First-principles data

r2SCAN+SOC run on Zr₂RuPtSb₂ [I4̄2d] (remark: The undoped crystal's own electrons and holes change the coefficient by 10 μV/K or more up to 10¹⁸ per cm³ at 900 K, and the second set's often at heavier doping and lower temperature too. Those values hang on the gap, and on giving electrons and holes the same relaxation time. HSE06 gives these bands a gap of 1.59 eV) finished: σ_aa/τ at zero doping and T = 600 K = 2.6e-05 ×10¹⁸ per Ω m s, σ_aa/τ at zero doping and T = 900 K = 0.0042 ×10¹⁸ per Ω m s, σ_cc/τ at zero doping and T = 900 K = 0.0024 ×10¹⁸ per Ω m s